Simulation summary

A15 GeNb₃ (Pm3̄n) / r2SCAN / volume of the conventional unit cell (8 atoms) 136.3 Å³
YWF6 (Fm-3m) / OFR2 / volume of the conventional unit cell 590.5 Å³ / number of formula units Z 4
rhombohedral Bi₂CaNa₄ (R3̄m) / r2SCAN+rVV10 / volume of the conventional unit cell (hexagonal axes, Z = 3) 621.4 Å³
CsKNaLiTe2 (Pmm2) / PBEsol / volume of the conventional unit cell 208.1 Å³ / number of formula units Z 1
GaPaSnO6 (P-31c) / r2SCAN / volume of the conventional unit cell 222.3 Å³ / number of atoms in the cell 18
Ra2LaTaO6 (C2/m) / r2SCAN / volume of the conventional unit cell (Z = 2) 335.2 Å³
tetragonal B₂CoNi (P4/mmm) / PET-OMat-S (machine-learned potential) / volume of the conventional unit cell 31.15 Å³ / number of formula units Z 1
AgAl (Fd-3m) / MACE-MPA-0 (machine-learned potential) / volume of the conventional unit cell (16 atoms) 275.3 Å³
tetragonal TiZnZr₂ (P4/mmm) / MS1 / volume of the conventional unit cell 77.94 Å³ / number of atoms in the cell 4
alpha-O₅V₂ (Pmmn) / vdW-DF-C09 / volume of the conventional unit cell 169.7 Å³ / number of formula units Z 2
monoclinic AlGaN₄Sc₂ (C2/m) / PBEsol / volume of the conventional unit cell 160.0 Å³ / number of formula units Z 2
trigonal Ba₂CaH₆ (P3̄m1) / TM / volume of the conventional unit cell (Z = 1) 140.9 Å³
hexagonal GeMgZn (P6₃/mmc) / PET-OMat-S (machine-learned potential) / volume of the conventional unit cell (Z = 2) 113.8 Å³
cubic CoSiTi (F4̄3m) / r2SCAN / volume of the conventional unit cell (Z = 4) 169.9 Å³
hcp Zn (P63/mmc) / revPBE+D3(BJ) / volume of the conventional unit cell 28.00 Å³ / number of atoms in the cell 2
tetragonal AuTa₂ (I4/mcm) / PET-OMat-S (machine-learned potential) / volume of the conventional unit cell 220.6 Å³ / number of formula units Z 4
SrLaInSn (F-43m) / r2SCAN / volume of the conventional unit cell 509.8 Å³ / number of atoms in the cell 16
tetragonal CdCu₂O₂S₂Sr₂ (I4/mmm) / OFR2 / volume of the conventional unit cell (Z = 2) 302.2 Å³
orthorhombic BaP₄Pt₂ (Immm) / PET-OMat-S (machine-learned potential) / volume of the conventional unit cell (14 atoms) 284.0 Å³
orthorhombic BiIrO₆Sc (P2₁2₁2) / r2SCAN+rVV10 / volume of the conventional unit cell 228.8 Å³ / number of atoms in the cell 18
tetragonal GaInN₂ (P4̄m2) / PBEsol / volume of the conventional unit cell 53.35 Å³ / number of atoms in the cell 4
orthorhombic Co₄MoRu₂W (Amm2) / MACE-MPA-0 (machine-learned potential) / volume of the conventional unit cell 201.0 Å³ / number of atoms in the cell 16 / volume per atom 12.56 Å³
monoclinic Ca₂LaNbO₆ (C2/m) / MACE-MPA-0 (machine-learned potential) / volume of the conventional unit cell (Z = 2) 294.0 Å³
La2NiSb (Amm2) / r2SCAN / volume of the conventional unit cell 222.6 Å³ / number of formula units Z 2
HfZrCO (R3m) / HSE06 / volume of the conventional unit cell (hexagonal axes) 150.0 Å³ / number of atoms in the cell 12
Cu2Zn2O3 (R-3m) / r2SCAN / volume of the conventional unit cell (hexagonal axes, Z = 12) 1089 Å³
VSbO4 (I41/amd) / r2SCAN / volume of the conventional unit cell 324.0 Å³ / number of formula units Z 4
B2 InY (Pm3̄m) / PBEsol / volume of the conventional unit cell (2 atoms) 50.86 Å³ / volume per atom 25.43 Å³
orthorhombic Ag₃PTe₄ (Pmn2₁) / r2SCANh / volume of the conventional unit cell (16 atoms) 485.9 Å³
orthorhombic O₆Pb₂SbV (Amm2) / MACE-MPA-0 (machine-learned potential) / volume of the conventional unit cell 271.3 Å³ / number of atoms in the cell 20
B2 RuGa (Pm-3m) / revPBE+D3 / volume of the conventional unit cell (Z = 1) 26.58 Å³
orthorhombic GaO₃Sc (Pcca) / PBEsol / volume of the conventional unit cell (Z = 4) 230.4 Å³ / volume per atom 11.52 Å³